Computed values

[DFT (r2SCAN)] Y3RuSn3 (C2/m): average net Bader charge per Y atom = 1.59 e, average net Bader charge per Ru atom = -1.43 e, average net Bader charge per Sn atom = -1.12 e
[r2SCAN+U+rVV10] Ag5CuBr8 (I-4): average net Bader charge per Ag atom = 0.57 e, average net Bader charge per Cu atom = 0.71 e, average net Bader charge per Br atom = -0.45 e
[DFT (r2SCAN)] Au4GaGe (P4/mmm): average net Bader charge per Au atom = -0.35 e, average net Bader charge per Ga atom = 0.81 e, average net Bader charge per Ge atom = 0.57 e
[DFT (r2SCAN)] Sc2VC2 (C2/c): average net Bader charge per Sc atom = 1.51 e, average net Bader charge per V atom = 1.04 e, average net Bader charge per C atom = -2.03 e